Calculated properties

Within r2SCAN, AlB2-type BaGa2 [P6/mmm] is found to have a Ba-site V_zz of -5.25 ×10²¹ V/m², a η_Q(Ba) of 0.00, a Ba NQCC (absolute value) of 30.0 MHz, a maximum barium nuclear quadrupole resonance (NQR) frequency of 15.0 MHz, a Ga-site V_zz of 3.48 ×10²¹ V/m² and a η_Q(Ga) of 0.00.

Within r2SCAN, LiBa₃TaO₆ [R-3c] is found to have an average Bader charge of Li of 0.91 e, an average Bader charge of Ba of 1.55 e, an average Bader charge of Ta of 2.93 e and an average Bader charge of O of -1.41 e.

Na3LiSr2O4 [Cm] (+2% biaxial strain in the (100) plane, other dimensions held) was studied in PBEsol, where its theoretical bandgap energy equals 2.65 eV.

Within DD-RSH-CAM, substitutional Li on the Zn site in chalcopyrite zinc silicon diarsenide [I-42d] is found to have a (−/0) charge transition level above the VBM of 0.03 eV and a (−/0) charge transition level below the CBM of 1.74 eV.

CuCr₅Se₈ [F-43m] (biaxially strained by -2.4% in the (001) plane) was studied in r2SCAN, where its magnetic moment equals 1.07 μ_B/atom.

HfTiNbGe [P4mm] was studied in HLE17, where its N(E) within ~0.2 eV of E_F equals 0.820 states/eV per atom and its average Fermi velocity equals 3.168 10⁵ m/s.

Na₅Sn₂ [R-3m] was studied in r2SCAN, where its resistivity × MFP, worst axis equals 49.0 ×10⁻¹⁶ Ω m².

Ca4GeSi [R-3m] was studied in r2SCAN with spin–orbit coupling (remark: The undoped crystal's own electrons and holes change the coefficient by 10 μV/K or more up to 10¹⁹ per cm³ at 600 K and up to 10²⁰ at 900 K, and the second set's often at heavier doping and lower temperature too. Those values, of which some even have their sign reversed, hang on the gap, and on giving electrons and holes the same relaxation time. r2SCAN usually makes a gap too narrow), where its 600 K thermoelectric power (TEP) without doping equals -500 uV/K and its 900 K thermoelectric power (TEP) without doping equals -351 uV/K.

U₄Os₇Si₆ [I4/mmm] was studied in r2SCAN (remark: the magnetic order is undecided), where its magnetic moment equals 0.47 μ_B/atom.

A (20-21) slab of Fe₃CoSi₄ [P3₁] was studied in r2SCAN, where its surface energy σ equals 2.27 J/m2.

Within r2SCAN+U, Cs2CuNi3F12 [R-3m] is found to have a magnetization of 0.13 T and a DOS spin polarization at E_F of 100 %.

Pb4TeSe3 [Cmmm] was studied in r2SCAN+rVV10, where its energy above the ground-state hull equals 14 meV per atom, its cohesive energy equals 3.49 eV atom⁻¹, its volumetric mass density equals 8.19 g cm⁻³ and its formation energy with SOC equals -0.509 eV atom⁻¹.

Within r2SCAN+rVV10 shifted to the HSE06 gap, C₄H₂₄B₂MgN₄ [P2₁2₁2] is found to have a refractive index extrapolated to infinite wavelength of 1.59, an optical permittivity ε_opt of 2.52, a refractive index at a wavelength of 589 nm of 1.60, a static electronic birefringence of 0.008, an optical birefringence at 589 nm of 0.009 and an Abbe's number of 60.

Hf₂Ti₂C₃ [C2/m] was studied in r2SCAN, where its average volume of hafnium atoms by Bader partitioning equals 13.8 Å^3, its average volume of titanium atoms by Bader partitioning equals 10.7 Å^3 and its average volume of carbon atoms by Bader partitioning equals 14.0 Å^3.

Within r2SCAN+rVV10, Rb₃SrIn₃I₈ [R-3m] is found to have a Rb 4p electron count per atom (filled states) of 6.0, a rubidium 4p band centre (filled states only, valence band top at zero) of -10.54 eV, an In 5s electron count per atom (filled states) of 2.0, an indium 5s band centre (filled states only, valence band top at zero) of -2.51 eV, an In 5p electron count per atom (filled states) of 0.9 and an I 5p electron count per atom (filled states) of 5.5.

Within r2SCAN, RuAs₃ [P-1] is found to have an energy above the ground-state hull of 27 meV per atom, a cohesive energy of 4.04 eV atom⁻¹ and a volumetric mass density of 7.39 g cm⁻³.

Fe3Ni [Immm] was studied in PBEsol+DMFT, where its largest paramagnetic-state d-shell local moment at long times equals 1.959 μB and its instantaneous d-shell moment (maximum over sites) equals 2.434 μB.

MgSe₂ [Pnnm] was studied in HSE06, where its lowest optical-branch frequency at the BZ center (negative for an imaginary mode) equals 56.54 cm^-1.

Within r2SCAN with spin–orbit coupling, TiVCo [Cmcm] is found to have an orbital moment per V atom (M ∥ a) of -0.004 μB, an orbital moment per Co atom (M ∥ a) of 0.038 μB, a V orbital magnetic moment (spin quantization axis along b) of -0.002 μB and a Co orbital magnetic moment (spin quantization axis along b) of 0.038 μB.

Sr₃Pd₄Bi₂ [C2/m] was studied in r2SCAN+rVV10, where its shortest Pd–Pd bond length equals 2.71 Å, its closest Pd–Bi contact distance equals 2.77 Å and its closest Sr–Pd contact distance equals 3.01 Å.

Lu3HgN [Pm-3m] was studied in r2SCAN, where its density of states at the Fermi level equals 0.090 per eV per atom.

Within r2SCAN, a (130) slab of Mo₃B [Cmcm] is found to have a surface energy σ of 2.99 J/m2.

CaEuAgSi3 [Fmmm] was studied in r2SCAN, where its highest magnetic moment on any atom equals 6.78 μB, its magnetization equals 0.00 T, its magnitude of the spin polarisation P at the Fermi energy equals 0.00 % and its E(lowest non-FM order) − E(FM) equals -7 meV per magnetic atom.

Within G₀W₀@r2SCAN, Lu4GeAs3 [Pm-3m] (start: r²SCAN) is found to have an inelastic lifetime τ of 2 eV electrons in the G0W0 approximation of 10.8 fs, a G0W0 electron inelastic mean free path at 2 eV of 9.5 nm, a τ_h at 2 eV (G₀W₀) of 5.4 fs, a hot-hole inelastic mean free path λ_h at 2 eV from one-shot GW of 1.9 nm and a G0W0 electron inelastic mean free path at 5 eV of 1.8 nm.